Computed values

Zr2AlSi in #38; r²SCAN; volume of the conventional unit cell: 150.2 Å³; number of atoms in the cell: 8
LaNbO4 in P-4m2; GGA-PBE; volume of the unit cell (Z = 1): 76.95 Å³; volume per atom: 12.83 Å³
BaCaPd2Al4 in #38; rVV10; volume of the unit cell (16 atoms): 365.2 Å³
HfTiGe2O8 in #82; r2SCAN+D3(BJ)-ATM; cell volume V: 236.2 Å³; number of atoms in the cell: 24
BaAgCuSe2 in #67; r²SCAN; unit-cell volume (Z = 4): 489.3 Å³; volume per atom: 24.46 Å³
CaIr3Ge7 in #167; r²SCAN; unit-cell volume (hexagonal axes): 1115 Å³; number of formula units Z: 6; volume per atom: 16.90 Å³
Ba4B11O20F in #36; HSE; unit cell volume (144 atoms): 1761 Å³
LiTl2CeBr6 in #14; r2SCAN+U; volume of the unit cell: 657.4 Å³; number of atoms in the cell: 20
Ga3InO6 in #8; GGA-PBE; cell volume V: 236.2 Å³; number of formula units Z: 2
Ta3NbS8 in #164; rVV10; unit cell volume: 239.8 Å³; number of atoms in the cell: 12
zinc blende CdTe; HSE; cell volume V (8 atoms): 284.0 Å³
LiGeS2 in #166; r2SCAN+rVV10; unit cell volume (hexagonal axes): 200.9 Å³; number of formula units Z: 3
CaNbN2 in #166; r²SCAN; cell volume V (hexagonal axes): 145.2 Å³; number of formula units Z: 3; volume per atom: 12.10 Å³
MgCd2ZnS4 in R3m; r²SCAN; unit cell volume (hexagonal axes): 557.1 Å³; number of atoms in the cell: 24
TbMoSi in #59; r²SCAN; unit-cell volume (6 atoms): 116.9 Å³
KNi2Se2 in #139; GGA-PBEsol; unit cell volume (10 atoms): 192.0 Å³